DFT results

- monoclinic In3AlN4 in Cm: PBEsol volume of the unit cell 225.7 Å³, number of formula units Z 2, volume per atom 14.11 Å³
- AgBiO3 in C2/m: HISS volume of the unit cell 305.3 Å³, number of atoms in the cell 20
- rhombohedral Li2Cd2S3 in R-3m: HSE06+D3 volume of the unit cell (hexagonal axes) 359.5 Å³, number of formula units Z 3
- LaLi3Al2 in P6/mmm: MACE-MPA-0 (machine-learned potential) volume of the unit cell (6 atoms) 124.2 Å³, volume per atom 20.69 Å³
- tetragonal V4Ni12Cu3Zn in P4mm: r²SCAN volume of the unit cell (Z = 2) 442.4 Å³
- orthorhombic Y2PtAl in Amm2: PBEsol volume of the unit cell 183.5 Å³, number of formula units Z 2, volume per atom 22.93 Å³
- monoclinic K4LiSn2N3 in C2: r²SCAN volume of the unit cell 2527 Å³, number of formula units Z 8
- orthorhombic Al2TaC2 in Immm: r²SCAN volume of the unit cell 118.5 Å³, number of formula units Z 2
- tetragonal ZnZr3Ti2 in P4/mmm: LDA volume of the unit cell (6 atoms) 110.5 Å³
- NbW2Re4 in I4mm: r²SCAN volume of the unit cell 217.9 Å³, number of atoms in the cell 14
- triclinic C3H4SeS in P-1: r2SCAN+rVV10 volume of the unit cell 241.6 Å³, number of formula units Z 2
- Ba3Ga3Si2SbO14 in P321: SevenNet-0 (machine-learned potential) volume of the unit cell (23 atoms) 337.7 Å³